First-principles data

| Compound | Space group | Functional | Result |
|---|---|---|---|
| tetragonal Cu$_{4}$NiRu | #123 | PET-OMat-S (machine-learned potential) | unit cell volume 72.04 Å³; number of atoms in the cell 6 |
| monoclinic Sn$_{2}$Cd$_{2}$AsSb$_{3}$ | #5 | PET-MAD-S 1.6 (machine-learned potential) | unit cell volume (16 atoms) 530.3 Å³; volume per atom 33.14 Å³ |
| CsRbLiAlH6 | P3m1 | DFT (PBEsol) | unit cell volume 148.9 Å³; number of formula units Z 1; volume per atom 14.89 Å³ |
| Ag3ScZrTe5 | C2/m | r2SCAN+rVV10 | unit cell volume 1140 Å³; number of formula units Z 4; volume per atom 28.50 Å³ |
| MgSnO3 | Cmcm | rigid-ion Morse (force field) | unit cell volume (Z = 4) 219.8 Å³ |
| rhombohedral C$_{3}$Si$_{4}$Ge$_{7}$ | #160 | DFT (r2SCAN) | unit cell volume (hexagonal axes) 724.8 Å³; number of formula units Z 3; volume per atom 17.26 Å³ |
| Pb2(CO3)I2 | P4/mbm | r2SCAN+rVV10 | unit cell volume (32 atoms) 700.2 Å³ |
| Cu3Zn4Ga | Pmma | DFT (r2SCAN) | unit cell volume (16 atoms) 208.3 Å³ |
| BaAg5 | P6/mmm | DFT (PBE) | unit cell volume (Z = 1) 140.3 Å³; volume per atom 23.38 Å³ |
| tetragonal UPS | #129 | DFT (r2SCAN) | unit cell volume (6 atoms) 120.0 Å³; volume per atom 20.00 Å³ |
| full-Heusler InNi$_{2}$Ti | - | vdW-DF-C09 | unit cell volume (16 atoms) 221.8 Å³ |
| monoclinic GaB$_{3}$N$_{2}$As$_{2}$ | #8 | GFN1-xTB (tight binding) | unit cell volume 207.5 Å³; number of atoms in the cell 16 |
| bcc cobalt metal | - | DFT (PBE) | unit cell volume (2 atoms) 22.15 Å³ |
| monoclinic ditantalum pentoxide (Ta$_{2}$O$_{5}$) | #12 | hybrid DFT (HSE06) | unit cell volume 252.6 Å³; number of atoms in the cell 14; volume per atom 18.05 Å³ |
| monoclinic VDy$_{6}$LiO$_{12}$ | #8 | DFT (r2SCAN) | unit cell volume 532.4 Å³; number of formula units Z 2; volume per atom 13.31 Å³ |
| orthorhombic Al$_{8}$CdMgSr$_{2}$ | #71 | HISS | unit cell volume (24 atoms) 537.0 Å³ |